Calculated properties

* monoclinic Sc6As2S (space group C2/m): r²SCAN+rVV10 bulk modulus 85 GPa
* hexagonal Ba2Au2SbAs (space group P-6m2): r²SCAN+rVV10 bulk modulus 57 GPa
* CuCo4InSe8 (space group F-43m): r²SCAN bulk modulus 93 GPa
* CrRhPt14 (space group P4/mmm): r²SCAN bulk modulus 258 GPa
* tetragonal Hf-Ag-Zn compound HfAgZn (space group P4/nmm): r²SCAN bulk modulus 112 GPa
* tetragonal BaNi2As2: r²SCAN bulk modulus 70 GPa
* tetragonal Y2ScAgN (yttrium scandium silver nitride) (space group P4/mmm): r²SCAN bulk modulus 95 GPa
* CsKPdSi2 (space group P3m1), on the lattice of CsRbPdSi2: r²SCAN bulk modulus 17 GPa
* tetragonal MgGa2SiP4 (space group I-42m): r²SCAN bulk modulus 83 GPa
* cubic Cr-Co-Ga compound Cr5Co7Ga4 (space group P-43m): r²SCAN bulk modulus 188 GPa
* triclinic Ti19O30 (titanium oxide) (space group P1): r²SCAN+U bulk modulus 179 GPa
* cubic Hf-Mn-In compound HfMn4In (space group F-43m): r²SCAN bulk modulus 63 GPa